Computed values

formula & symmetry & method & result \\
\hline
KMnBi & P4/nmm & r²SCAN+rVV10 & unit cell volume (Z = 2) 183.8 Å³; volume per atom 30.63 Å³ \\
ordered Ba0.5Sr0.5HgSb & P-3m1 & DFT-PBEsol & conventional cell volume (6 atoms) 183.3 Å³ \\
AgBS2 & I-42d & DFT (r2SCAN) & cell volume V (Z = 4) 258.1 Å³ \\
Ga5Sb3Te3 & Pmm2 & DFT-PBEsol & volume of the conventional unit cell (11 atoms) 328.0 Å³ \\
silver aluminum selenide & P63/mmc & PBEsol+SOC & unit-cell volume 182.3 Å³; number of atoms in the cell 8 \\
Rb3Sc3ZrSe8 & R-3m & r²SCAN+rVV10 & unit cell volume (hexagonal axes, Z = 3) 1279 Å³; volume per atom 28.42 Å³ \\
Ga8Se7S & Cm & MACE-MPA-0+D3(BJ) (machine-learned potential) & volume of the unit cell 775.8 Å³; number of formula units Z 2 \\
Mg2HfAl5B4 & P-6m2 & DFT-PBEsol & volume of the unit cell 166.3 Å³; number of atoms in the cell 12 \\
ordered CuIn0.5Al0.5SSe & P1 & PET-MAD-S 1.6 (machine-learned potential) & cell volume 170.6 Å³; number of atoms in the cell 8; volume per atom 21.32 Å³ \\
TiPt2CoGe2 & P-6m2 & DFT-PBEsol & volume of the unit cell 85.45 Å³; number of formula units Z 1; volume per atom 14.24 Å³ \\
Ca3Ag3AsP2 & P-62c & DFT (r2SCAN) & unit cell volume 367.2 Å³; number of atoms in the cell 18 \\
cadmium metastannate & C2/m & DFT-PBE & cell volume V 291.9 Å³; number of formula units Z 4 \\
GdMoC3 & Pmmn & PBE+U & cell volume V (10 atoms) 126.0 Å³ \\
InGaAlN3 & P3m1 & SevenNet-0 (machine-learned potential) & cell volume (6 atoms) 76.55 Å³ \\
o-Ni4B3 & - & optB88-vdW & cell volume V 237.2 Å³; number of formula units Z 4; volume per atom 8.470 Å³ \\
Y6MnTe2 & P-62m & DFT (r2SCAN) & unit cell volume 250.9 Å³; number of atoms in the cell 9; volume per atom 27.88 Å³ \\
Tm4RuCd3 & P4/mmm & DFT (r2SCAN) & unit cell volume 184.5 Å³; number of formula units Z 1 \\
cubic perovskite potassium nickel trifluoride & - & hybrid DFT (HSE06) & volume of the conventional unit cell 65.40 Å³; number of atoms in the cell 5 \\
In3Al3N2As4 & P3m1 & hybrid DFT (HSE06) & cell volume V 251.5 Å³; number of formula units Z 1 \\
LaPd2Si2 & I4/mmm & CHGNet 0.3.0 (machine-learned potential) & volume of the conventional unit cell 185.1 Å³; number of formula units Z 2; volume per atom 18.51 Å³ \\
TiNb5Sb2 & P-4m2 & DFT (r2SCAN) & unit cell volume (8 atoms) 146.3 Å³; volume per atom 18.28 Å³ \\
Mg2Au3Ga & P-3m1 & DFT (r2SCAN) & volume of the unit cell (Z = 2) 206.0 Å³; volume per atom 17.17 Å³ \\
BaSr2LaIn4 & R-3m & DFT (r2SCAN) & conventional cell volume (hexagonal axes, Z = 3) 816.2 Å³ \\
Cu2SiSeS2 & Cc & hybrid DFT (HSE06) & unit-cell volume 450.3 Å³; number of atoms in the cell 24; volume per atom 18.76 Å³ \\
Ba2CaAl & P4mm & OFR2 & volume of the conventional unit cell 168.4 Å³; number of formula units Z 1 \\
HfGe2WO8 & Cmm2 & MACE-MPA-0 (machine-learned potential) & cell volume V (Z = 2) 266.0 Å³; volume per atom 11.09 Å³ \\
K2OsCOBr5 & Pnma & r²SCAN+rVV10 & conventional cell volume (Z = 4) 1073 Å³ \\
In2Sn2S5 & Pmmn & r²SCAN+rVV10 & volume of the conventional unit cell (Z = 2) 437.4 Å³ \\
SrLaAgZn & Pm & DFT-PBEsol & volume of the unit cell 112.5 Å³; number of formula units Z 1 \\
lanthanum magnesium titanate & R-3 & DFT (r2SCAN) & cell volume V (hexagonal axes) 364.2 Å³; number of formula units Z 3 \\
Na3Ag3Sb2 & R-3m & MS1 & cell volume (hexagonal axes, Z = 3) 615.5 Å³ \\
K2SnBr4 & P21212 & r²SCAN+rVV10 & volume of the conventional unit cell 484.5 Å³; number of formula units Z 2 \\